DFT results

[r2SCAN] Br3H2ITl2 in Fmm2: volume of the conventional unit cell (Z = 4) = 953.9 Å³, volume per atom = 29.81 Å³
[r2SCAN] C2SiZr in P3m1: cell volume (20 atoms) = 267.7 Å³, volume per atom = 13.38 Å³
[PBE+U] Ca2Cr2O7Si in P-421m: volume of the conventional unit cell = 324.7 Å³, number of atoms in the cell = 24
[PBEsol] intermetallic U2Co2Al in P4/mbm: volume of the conventional unit cell (10 atoms) = 163.5 Å³, volume per atom = 16.35 Å³
[r2SCAN] scandium nickel arsenide Sc2NiAs in Amm2: unit cell volume = 141.2 Å³, number of formula units Z = 2, volume per atom = 17.65 Å³
[rVV10] lithium hafnium chloride in P-31m: unit-cell volume = 201.4 Å³, number of formula units Z = 1
[PBE] BN in R3m: unit cell volume (hexagonal axes, 6 atoms) = 70.50 Å³, volume per atom = 11.75 Å³
[r2SCAN] Bi2Ga2InSb in P3m1: volume of the conventional unit cell = 198.8 Å³, number of formula units Z = 1
[vdW-DF2] WMo in I41/amd: unit cell volume = 270.6 Å³, number of formula units Z = 8
[WC] ordered Mg0.5Zn0.5O in Pmn21: unit cell volume (8 atoms) = 99.66 Å³
[HSE06] As4B2Ge2O13 in Pba2: cell volume V (Z = 2) = 741.7 Å³
[LDA] AsGa3NP in P21: cell volume = 205.1 Å³, number of formula units Z = 2
[HSE06] intermetallic CaMgAgAu in Cm: unit cell volume (8 atoms) = 184.1 Å³
[r2SCAN+rVV10] Bi2ClI in C2/m: volume of the unit cell = 572.6 Å³, number of formula units Z = 4, volume per atom = 35.79 Å³
[MACE-MPA-0 (machine-learned potential)] La2CrNiO6 in R-3: volume of the conventional unit cell (hexagonal axes, Z = 3) = 362.7 Å³
[PBEsol+D3] aluminum nitride in Fm-3m: unit cell volume = 65.97 Å³, number of formula units Z = 4
[HSE06] GaAlB2AsP3 in Pm: unit cell volume (Z = 1) = 131.3 Å³
[HSEsol] Cu2MgSiTe4 in I-42m: unit cell volume = 434.6 Å³, number of atoms in the cell = 16, volume per atom = 27.16 Å³
[revPBE+D3] α-tin(II) sulfide: volume of the unit cell = 185.2 Å³, number of atoms in the cell = 8
[r2SCAN] CsCl-type TaW: unit cell volume = 33.66 Å³, number of atoms in the cell = 2
[HSE12] Ag2LaAs2 in P-3m1: unit cell volume (5 atoms) = 116.8 Å³, volume per atom = 23.37 Å³
[PET-MAD-S 1.6 (machine-learned potential)] ordered KLi2P0.5Sb0.5 in Pmm2: cell volume V = 193.7 Å³, number of atoms in the cell = 8
[r2SCAN] La7Ni3 in P63mc: cell volume = 567.9 Å³, number of atoms in the cell = 20
[HSE06] ordered CsK0.5Rb0.5Se0.25S0.75 in Fmm2: cell volume (48 atoms) = 2042 Å³, volume per atom = 42.55 Å³
[mBEEF] BeCdGeTe4 in I-4: conventional cell volume = 435.3 Å³, number of atoms in the cell = 14
[r2SCAN] Br2ClHRb4 in P2/m: cell volume (8 atoms) = 296.5 Å³
[PET-OMAD-S (machine-learned potential)] ordered Ga0.4Al0.6P in Cm: volume of the conventional unit cell = 406.5 Å³, number of atoms in the cell = 20
[r2SCAN] intermetallic AuZnGa4 in P222: cell volume V (12 atoms) = 209.4 Å³, volume per atom = 17.45 Å³
[r2SCAN] magnesium titanium palladium antimonide MgTiPd2Sb2 in I-42d: volume of the unit cell (24 atoms) = 484.1 Å³
[rVV10] B3InN4 in Imm2: volume of the conventional unit cell (Z = 2) = 180.6 Å³
[HSE06] intermetallic CaNiGa6 in P4/mmm: conventional cell volume = 143.2 Å³, number of formula units Z = 1
[SCAN] intermetallic HfRhNiZn in I-4m2: unit-cell volume = 112.9 Å³, number of atoms in the cell = 8, volume per atom = 14.12 Å³